{"compound": "uranyl difluoride", "space_group": "R-3m", "system": "holes", "method": "HSE06 + spin-orbit coupling", "Seebeck coefficient (1e+18 cm⁻³ doping, 300 K) [μV/K]": 662, "Seebeck coefficient (1e+19 cm⁻³ doping, 300 K) [μV/K]": 464, "Seebeck coefficient (1e+20 cm⁻³ doping, 300 K) [μV/K]": 270, "Seebeck coefficient (1e+21 cm⁻³ doping, 300 K) [μV/K]": 106}
{"compound": "silver bichromate", "space_group": "P-1", "system": "holes", "method": "r²SCAN + spin-orbit coupling", "remark": "The undoped crystal's own electrons and holes change the coefficient by 10 μV/K or more up to 10¹⁸ per cm³ at 900 K, and the second set's often at heavier doping and lower temperature too. Those values hang on the gap, and on giving electrons and holes the same relaxation time. r2SCAN usually makes a gap too narrow. HSE06 gives these bands a gap of 2.42 eV", "Seebeck coefficient (1e+18 cm⁻³ doping, 300 K) [μV/K]": 688, "Seebeck coefficient (1e+19 cm⁻³ doping, 300 K) [μV/K]": 490, "Seebeck coefficient (1e+20 cm⁻³ doping, 300 K) [μV/K]": 294, "Seebeck coefficient (1e+21 cm⁻³ doping, 300 K) [μV/K]": 116}
{"compound": "scheelite-type CaZnF₄", "system": "holes", "method": "r²SCAN + spin-orbit coupling", "remark": "The holes are so heavy that they may hop rather than move in bands, which the calculation assumes", "Seebeck coefficient (1e+18 cm⁻³ doping, 300 K) [μV/K]": 860, "Seebeck coefficient (1e+19 cm⁻³ doping, 300 K) [μV/K]": 662, "Seebeck coefficient (1e+20 cm⁻³ doping, 300 K) [μV/K]": 463, "Seebeck coefficient (1e+21 cm⁻³ doping, 300 K) [μV/K]": 263}
{"compound": "SrYCuTeS₂", "space_group": "Cmcm", "system": "holes", "method": "r²SCAN + spin-orbit coupling", "remark": "The undoped crystal's own electrons and holes change the coefficient by 10 μV/K or more up to 10¹⁸ per cm³ at 900 K, and the second set's often at heavier doping and lower temperature too. Those values hang on the gap, and on giving electrons and holes the same relaxation time. r2SCAN usually makes a gap too narrow. HSE06 gives these bands a gap of 1.42 eV", "Seebeck coefficient (1e+18 cm⁻³ doping, 300 K) [μV/K]": 531, "Seebeck coefficient (1e+19 cm⁻³ doping, 300 K) [μV/K]": 333, "Seebeck coefficient (1e+20 cm⁻³ doping, 300 K) [μV/K]": 139, "Seebeck coefficient (1e+21 cm⁻³ doping, 300 K) [μV/K]": 18}
{"compound": "SrAg2SiSe4", "space_group": "I222", "system": "holes", "method": "HSE06 + spin-orbit coupling", "Seebeck coefficient (1e+18 cm⁻³ doping, 300 K) [μV/K]": 358, "Seebeck coefficient (1e+19 cm⁻³ doping, 300 K) [μV/K]": 173, "Seebeck coefficient (1e+20 cm⁻³ doping, 300 K) [μV/K]": 50}
{"compound": "Ag₂HgSiTeS₃", "space_group": "Cm", "system": "electrons", "method": "HSE06 + spin-orbit coupling", "Seebeck coefficient (1e+18 cm⁻³ doping, 300 K) [μV/K]": -294, "Seebeck coefficient (1e+19 cm⁻³ doping, 300 K) [μV/K]": -121, "Seebeck coefficient (1e+20 cm⁻³ doping, 300 K) [μV/K]": -36}
{"compound": "barium silicofluoride", "space_group": "R-3m", "system": "electrons", "method": "r²SCAN + spin-orbit coupling", "Seebeck coefficient (1e+18 cm⁻³ doping, 300 K) [μV/K]": -405, "Seebeck coefficient (1e+19 cm⁻³ doping, 300 K) [μV/K]": -214, "Seebeck coefficient (1e+20 cm⁻³ doping, 300 K) [μV/K]": -68}
{"compound": "ordered CaZr₀.₅Ti₀.₅O₃", "space_group": "P2₁/c", "system": "holes", "method": "r²SCAN + spin-orbit coupling", "Seebeck coefficient (1e+18 cm⁻³ doping, 300 K) [μV/K]": 742, "Seebeck coefficient (1e+19 cm⁻³ doping, 300 K) [μV/K]": 544, "Seebeck coefficient (1e+20 cm⁻³ doping, 300 K) [μV/K]": 354, "Seebeck coefficient (1e+21 cm⁻³ doping, 300 K) [μV/K]": 192}
{"compound": "MgHg₂Se₃", "space_group": "Imm2", "system": "electrons", "method": "HSE06 + spin-orbit coupling", "Seebeck coefficient (1e+18 cm⁻³ doping, 300 K) [μV/K]": -195, "Seebeck coefficient (1e+19 cm⁻³ doping, 300 K) [μV/K]": -64}
{"compound": "CsCu₂Br₃", "space_group": "Cmcm", "system": "electrons", "method": "r²SCAN + spin-orbit coupling", "Seebeck coefficient (1e+18 cm⁻³ doping, 300 K) [μV/K]": -359, "Seebeck coefficient (1e+19 cm⁻³ doping, 300 K) [μV/K]": -174, "Seebeck coefficient (1e+20 cm⁻³ doping, 300 K) [μV/K]": -51}
{"compound": "perovskite YGaO₃", "system": "electrons", "method": "r²SCAN + spin-orbit coupling", "Seebeck coefficient (1e+18 cm⁻³ doping, 300 K) [μV/K]": -398, "Seebeck coefficient (1e+19 cm⁻³ doping, 300 K) [μV/K]": -207, "Seebeck coefficient (1e+20 cm⁻³ doping, 300 K) [μV/K]": -66}
{"compound": "AgCuZnSnSe₄", "space_group": "I-4", "system": "holes", "method": "r²SCAN + spin-orbit coupling", "remark": "The undoped crystal's own electrons and holes change the coefficient by 10 μV/K or more up to 10¹⁸ per cm³ at 300 K, up to 10¹⁹ at 600 K and up to 10²⁰ at 900 K, and the second set's often at heavier doping and lower temperature too. Those values, of which some even have their sign reversed, hang on the gap, and on giving electrons and holes the same relaxation time. r2SCAN usually makes a gap too narrow. HSE06 gives these bands a gap of 0.75 eV", "Seebeck coefficient (1e+18 cm⁻³ doping, 300 K) [μV/K]": 132, "Seebeck coefficient (1e+19 cm⁻³ doping, 300 K) [μV/K]": 294, "Seebeck coefficient (1e+20 cm⁻³ doping, 300 K) [μV/K]": 153, "Seebeck coefficient (1e+21 cm⁻³ doping, 300 K) [μV/K]": 66}
{"compound": "potassium yttrium diphosphate", "space_group": "Cmcm", "system": "holes", "method": "HSE06 + spin-orbit coupling", "Seebeck coefficient (1e+18 cm⁻³ doping, 300 K) [μV/K]": 677, "Seebeck coefficient (1e+19 cm⁻³ doping, 300 K) [μV/K]": 480, "Seebeck coefficient (1e+20 cm⁻³ doping, 300 K) [μV/K]": 289, "Seebeck coefficient (1e+21 cm⁻³ doping, 300 K) [μV/K]": 140}
{"compound": "Tl₂Au₂P₂Se₆", "space_group": "C2/m", "system": "electrons", "method": "r²SCAN + spin-orbit coupling", "remark": "The undoped crystal's own electrons and holes change the coefficient by 10 μV/K or more up to 10¹⁸ per cm³ at 900 K, and the second set's often at heavier doping and lower temperature too. Those values hang on the gap, and on giving electrons and holes the same relaxation time. r2SCAN usually makes a gap too narrow. HSE06 gives these bands a gap of 1.55 eV", "Seebeck coefficient (1e+18 cm⁻³ doping, 300 K) [μV/K]": -414, "Seebeck coefficient (1e+19 cm⁻³ doping, 300 K) [μV/K]": -226, "Seebeck coefficient (1e+20 cm⁻³ doping, 300 K) [μV/K]": -101, "Seebeck coefficient (1e+21 cm⁻³ doping, 300 K) [μV/K]": -28}
{"compound": "Si₂BP", "space_group": "I-42d", "system": "electrons", "method": "r²SCAN + spin-orbit coupling", "remark": "The undoped crystal's own electrons and holes change the coefficient by 10 μV/K or more up to 10¹⁸ per cm³ at 600 K and up to 10¹⁹ at 900 K, and the second set's often at heavier doping and lower temperature too. Those values hang on the gap, and on giving electrons and holes the same relaxation time. r2SCAN usually makes a gap too narrow. HSE06 gives these bands a gap of 0.93 eV", "Seebeck coefficient (1e+18 cm⁻³ doping, 300 K) [μV/K]": -448, "Seebeck coefficient (1e+19 cm⁻³ doping, 300 K) [μV/K]": -258, "Seebeck coefficient (1e+20 cm⁻³ doping, 300 K) [μV/K]": -108, "Seebeck coefficient (1e+21 cm⁻³ doping, 300 K) [μV/K]": -27}
{"compound": "NaTa₃N₅", "space_group": "Cmcm", "system": "holes", "method": "r²SCAN + spin-orbit coupling", "remark": "The undoped crystal's own electrons and holes change the coefficient by 10 μV/K or more up to 10²¹ per cm³ at 300 K, up to 10²¹ at 600 K and up to 10²¹ at 900 K, and the second set's often at heavier doping and lower temperature too. Those values hang on the overlap, and on giving electrons and holes the same relaxation time. r2SCAN can close a real gap. HSE06 gives these bands no gap", "Seebeck coefficient (1e+18 cm⁻³ doping, 300 K) [μV/K]": 6, "Seebeck coefficient (1e+19 cm⁻³ doping, 300 K) [μV/K]": 6, "Seebeck coefficient (1e+21 cm⁻³ doping, 300 K) [μV/K]": 2}
{"compound": "ordered CuGaTe₀.₅Se₁.₅", "space_group": "C2", "system": "electrons", "method": "HSE06 + spin-orbit coupling", "Seebeck coefficient (1e+18 cm⁻³ doping, 300 K) [μV/K]": -220, "Seebeck coefficient (1e+19 cm⁻³ doping, 300 K) [μV/K]": -76, "Seebeck coefficient (1e+20 cm⁻³ doping, 300 K) [μV/K]": -23}
{"compound": "NO3Br", "space_group": "P212121", "system": "holes", "method": "HSE06 + spin-orbit coupling", "Seebeck coefficient (1e+18 cm⁻³ doping, 300 K) [μV/K]": 578, "Seebeck coefficient (1e+19 cm⁻³ doping, 300 K) [μV/K]": 381, "Seebeck coefficient (1e+20 cm⁻³ doping, 300 K) [μV/K]": 194, "Seebeck coefficient (1e+21 cm⁻³ doping, 300 K) [μV/K]": 68}
{"compound": "wakefieldite-(Nd) (neodymium orthovanadate)", "system": "holes", "method": "HSE06", "Seebeck coefficient (1e+18 cm⁻³ doping, 300 K) [μV/K]": 772, "Seebeck coefficient (1e+19 cm⁻³ doping, 300 K) [μV/K]": 574, "Seebeck coefficient (1e+20 cm⁻³ doping, 300 K) [μV/K]": 377, "Seebeck coefficient (1e+21 cm⁻³ doping, 300 K) [μV/K]": 191}
{"compound": "wulfenite (PbMoO4)", "space_group": "I41/a", "system": "electrons", "method": "r²SCAN + spin-orbit coupling", "Seebeck coefficient (1e+18 cm⁻³ doping, 300 K) [μV/K]": -661, "Seebeck coefficient (1e+19 cm⁻³ doping, 300 K) [μV/K]": -463, "Seebeck coefficient (1e+20 cm⁻³ doping, 300 K) [μV/K]": -265, "Seebeck coefficient (1e+21 cm⁻³ doping, 300 K) [μV/K]": -80}
{"compound": "Ba2CaS3", "space_group": "P-3m1", "system": "electrons", "method": "HSE06 + spin-orbit coupling", "Seebeck coefficient (1e+18 cm⁻³ doping, 300 K) [μV/K]": -500, "Seebeck coefficient (1e+19 cm⁻³ doping, 300 K) [μV/K]": -304, "Seebeck coefficient (1e+20 cm⁻³ doping, 300 K) [μV/K]": -128, "Seebeck coefficient (1e+21 cm⁻³ doping, 300 K) [μV/K]": -31}
{"compound": "SrCa₂O₃", "space_group": "P-3m1", "system": "electrons", "method": "r²SCAN + spin-orbit coupling", "Seebeck coefficient (1e+18 cm⁻³ doping, 300 K) [μV/K]": -527, "Seebeck coefficient (1e+19 cm⁻³ doping, 300 K) [μV/K]": -330, "Seebeck coefficient (1e+20 cm⁻³ doping, 300 K) [μV/K]": -148, "Seebeck coefficient (1e+21 cm⁻³ doping, 300 K) [μV/K]": -38}
{"compound": "Ca₂MgSb₂", "space_group": "Cmc2₁", "system": "electrons", "method": "HSE06 + spin-orbit coupling", "Seebeck coefficient (1e+18 cm⁻³ doping, 300 K) [μV/K]": -382, "Seebeck coefficient (1e+19 cm⁻³ doping, 300 K) [μV/K]": -194, "Seebeck coefficient (1e+20 cm⁻³ doping, 300 K) [μV/K]": -58}
{"compound": "BaLaAgO₃", "space_group": "P2₁/m", "system": "holes", "method": "r²SCAN + spin-orbit coupling", "Seebeck coefficient (1e+18 cm⁻³ doping, 300 K) [μV/K]": 753, "Seebeck coefficient (1e+19 cm⁻³ doping, 300 K) [μV/K]": 555, "Seebeck coefficient (1e+20 cm⁻³ doping, 300 K) [μV/K]": 357, "Seebeck coefficient (1e+21 cm⁻³ doping, 300 K) [μV/K]": 165}